compound, space group, case, method, result
La2PtCu(001) surface, Pmc21, "half a plane of La termination above La and Pt and, on the other side, half a plane of La termination above Cu", r2SCAN meta-GGA, "averaged surface energy E_surf 1.08 J m⁻²; average of the principal surface stresses (mean of both faces, tension positive) 1.1 N/m"
ErCuIn(11-21) surface, P-62m, "CuIn termination above Er and, on the other side, 2 Cu termination above 2 Er", r2SCAN meta-GGA, "averaged surface energy E_surf 1.23 J m⁻²; average of the principal surface stresses (mean of both faces, tension positive) 1.1 N/m"
CaNi2Ge2, I4/mmm, "(001) surface, ending in Ca over Ge and, on the other side, ending in Ge over 2 Ni", r2SCAN meta-GGA, "averaged surface energy E_surf 1.19 J m⁻²; average of the principal surface stresses (mean of both faces, tension positive) 0.2 N/m"
YMnRuSi2(101) surface, I-4m2, "half a plane of Y termination above Mn and, on the other side, half a plane of Y termination above Ru", r2SCAN meta-GGA, "averaged surface energy E_surf 2.20 J m⁻²; average of the principal surface stresses (mean of both faces, tension positive) 0.6 N/m"
Ba4MnGa2S6F4, Cmce, "(201) surface, ending in S over Ga and, on the other side, ending in S over Ba", r2SCAN meta-GGA, "averaged surface energy E_surf 0.59 J m⁻²; ESS − EV (filled surface states) 0.45 eV; average of the principal surface stresses (mean of both faces, tension positive) 0.3 N/m"
CaNi2Si2(101) surface, I4/mmm, "Ca termination above Ni and, on the other side, Ni termination above Si", r2SCAN meta-GGA, "averaged surface energy E_surf 1.57 J m⁻²; average of the principal surface stresses (mean of both faces, tension positive) 0.7 N/m"
Cu2ZnGeTe3S(10-1) surface, Cm, "Cu2Zn termination above Te and, on the other side, Ge termination above Te2S", r²SCAN+rVV10, "averaged surface energy E_surf 0.53 J m⁻²; average of the principal surface stresses (mean of both faces, tension positive) 0.9 N/m"
Ti5B6(021) surface, Cmmm, "Ti termination above Ti, Ti and B and, on the other side, Ti termination above Ti and B", r2SCAN meta-GGA, "averaged surface energy E_surf 3.83 J m⁻²; average of the principal surface stresses (mean of both faces, tension positive) 1.4 N/m"
SrPdGe2Si(001) surface, I4mm, "half a plane of Sr termination above Si and, on the other side, half a plane of Sr termination above Pd", r2SCAN meta-GGA, "averaged surface energy E_surf 1.17 J m⁻²; average of the principal surface stresses (mean of both faces, tension positive) -0.1 N/m"
Ti2CrPt(100) surface, P4/mmm, "2 Ti termination above CrPt and, on the other side, CrPt termination above 2 Ti", r2SCAN meta-GGA, "averaged surface energy E_surf 2.28 J m⁻²; average of the principal surface stresses (mean of both faces, tension positive) 2.4 N/m"
Al7S10(21-31) surface, R32, "AlS2 termination above S and, on the other side, S termination above AlS", r2SCAN meta-GGA, "averaged surface energy E_surf 0.52 J m⁻²; average of the principal surface stresses (mean of both faces, tension positive) 0.1 N/m"
Nb3Ru5B2(210) surface, P4/mbm, "Ru2B2 termination above Ru and, on the other side, Nb termination above Nb and NbRu3", r2SCAN meta-GGA, "averaged surface energy E_surf 3.09 J m⁻²; average of the principal surface stresses (mean of both faces, tension positive) 2.5 N/m"